First-principles data

Crystal  Space group  System  Functional  Remark  Result  measured
amorphous Y2O3  -  F_i  HSE06 hybrid DFT  this method failed its lab check; a learned potential made the glass; the carrier often lies away from the defect  standard deviation of the thermodynamic transition level ε(0/-1) with respect to the VBM, over sites 0.23 eV  -
Ga2SnO4  No. 40  Ni_i  r2SCAN, against HSE06's band edges  -  donor CTL below the CB minimum 1.84 eV; acceptor ionization energy ΔE_A from the valence band edge 2.84 eV; energy separation between the deepest defect level and the nearest band edge 1.84 eV  -
IrO2(100) on top of Ag2O3(010)  -  -  r2SCAN+rVV10  -  minimum interfacial distance 1.79 Å; dipole-induced potential shift at the interface 0.0421 eV  -
ordered Mg0.5Hg0.5S0.25Se0.75  No. 160  +1.5% uniaxial strain along [1-100]  B1WC  -  computed lowest direct bandgap 0.851 eV  -
amorphous Si31.1Ca8.3O41.3N19.4  -  -  r2SCAN+rVV10  a learned potential made the glass; this method failed its lab check; its conductivities tend to be low  κ_AF at room temperature 0.942 W/m·K; 300 K thermal diffusivity 0.478 mm²/s  -
hexagonal Laves phase ScRu2  -  -  linear response in r2SCAN  -  electron-phonon coupling strength 0.87  -
LaScPt2Zn  No. 119  -  HSE06 hybrid DFT  -  softest optical mode frequency at q = 0 (negative if unstable) 72.29 cm⁻¹  -
LaYRu2Zn  Imm2  -  r2SCAN meta-GGA  -  enthalpy of formation -0.30 eV/atom  -
Sc2MgHf  No. 166  -  r2SCAN meta-GGA  -  modulus of rigidity 36.0 GPa; tensile modulus 90.3 GPa; Poisson's ratio 0.25; density 5.13 g cm⁻³; K 61.2 GPa; universal anisotropy 1.9  -
chalcopyrite CuAlSe2  I-42d  -  r2SCAN meta-GGA  -  high-frequency dielectric constant ε_∞ (r2SCAN) 6.95  electronic permittivity 6.3 (chalcopyrite, from refractive index squared)
PdGa8  No. 139  -  r2SCAN meta-GGA  -  width of the hyperbolic frequency range 0.00 eV; mean ε2 over 800–2500 nm (interband only, no Drude term) 79  -
I-42d CuAlSe2(110) on Pm-3m TlCl(110), fit 2  -  -  r2SCAN+rVV10  -  interface separation energy 0.512 J/m²; minimum interfacial distance 2.20 Å; dipole-induced potential shift at the interface 1.17 eV  -
(001)-oriented antimony telluroiodide surface  No. 12  -  r2SCAN+D4  -  surface energy per unit area 0.20 J/m²  -
Ra2SbI  No. 166  -  r2SCAN+rVV10  -  V_zz at the I nucleus -3.86 ×10²¹ V/m²; asymmetry parameter η of the I EFG tensor 0.00; unsigned quadrupole coupling constant (QCC) of I 64.3 MHz; frequency of the uppermost I NQR line 19.3 MHz  -
RhPtAuIn  No. 47  -  r2SCAN meta-GGA  -  density of states at the Fermi level 0.82 per eV per atom  -
LaCuTeS  No. 14  F_Te, in the growth that favours it most  r2SCAN with HSE06 band edges  -  E_form at the VBM (q = +1) 1.75 eV; E_form at the VBM (q = 0) 2.80 eV; E_form at the VBM (q = -1) 4.04 eV  -